Calculated properties

Formula; Symmetry; Method; Result
K2ThO3; C2/m; r²SCAN; "cell volume 446.2 Å³; number of formula units Z 4"
ZnB₂N₂; P3̄m1, #164; r2SCAN+rVV10; "cell volume 104.3 Å³; number of formula units Z 2; volume per atom 10.43 Å³"
β-NiZn; Pm3̄m, #221; PET-OMat-S (machine-learned potential); "cell volume 24.04 Å³; number of atoms in the cell 2"
Pb₂SnBrF₅; P4mm, #99; r2SCAN+rVV10; "cell volume 158.9 Å³; number of atoms in the cell 9"
MgGeN₂; I4̄2d, #122; WC; "cell volume (16 atoms) 192.6 Å³; volume per atom 12.04 Å³"
PbLaCoRuO₆; Pc, #7; r²SCAN; "cell volume 246.0 Å³; number of atoms in the cell 20; volume per atom 12.30 Å³"
LiRuS3; R-3; r²SCAN; "cell volume (hexagonal axes) 518.5 Å³; number of formula units Z 6"
Sn₄SSeTe₂; C2/m, #12; DFT-LDA; "cell volume 436.5 Å³; number of formula units Z 2"
SnSi₂Ge; R3m, #160; GGA-PBE; "cell volume (hexagonal axes) 299.1 Å³; number of atoms in the cell 12"
Cu₃AuS₂; R32, #155; SG4; "cell volume (hexagonal axes) 326.9 Å³; number of atoms in the cell 18"
rock-salt LuTe; -; r2SCAN+rVV10; "cell volume 215.0 Å³; number of formula units Z 4"
La5PAs4; Immm; GGA-PBEsol; "cell volume 562.9 Å³; number of formula units Z 2"
TlTaOBr₂Cl₂; C2, #5; r2SCAN+rVV10; "cell volume (Z = 2) 360.6 Å³; volume per atom 25.76 Å³"
stannite-type Cu₂CdSnS₄; -; PET-OMat-S+D3(BJ) (machine-learned potential); "cell volume 333.3 Å³; number of formula units Z 2; volume per atom 20.83 Å³"
CsPd3Pb5; P6/mmm; r2SCAN+rVV10; cell volume (9 atoms) 252.1 Å³
SrO2; P42/mnm; MACE-MPA-0 (machine-learned potential); cell volume (Z = 2) 98.33 Å³
Ta₂VN₅; Cmcm, #63; r²SCAN; cell volume (32 atoms) 390.1 Å³
TaTiAl₂; P4/mmm, #123; PET-OMAD-S (machine-learned potential); "cell volume 192.7 Å³; number of atoms in the cell 12"
Ti₃SiB; Cmcm, #63; HSEsol; "cell volume 274.6 Å³; number of formula units Z 4; volume per atom 13.73 Å³"
K₂GeTe₃O₁₂; R3̄m, #166; r²SCAN; "cell volume (hexagonal axes) 743.6 Å³; number of formula units Z 3"
LaHfIn₆; P4/mmm, #123; r²SCAN; "cell volume (8 atoms) 196.2 Å³; volume per atom 24.52 Å³"
MgNiFeSnSe4; Pm; r2SCAN+rVV10; cell volume (Z = 2) 348.0 Å³
CaCu₃Co₄O₁₂; Im3̄, #204; r²SCAN; cell volume (Z = 2) 352.0 Å³
Sc4MgIr3; R-3m; r²SCAN; "cell volume (hexagonal axes) 418.8 Å³; number of atoms in the cell 24"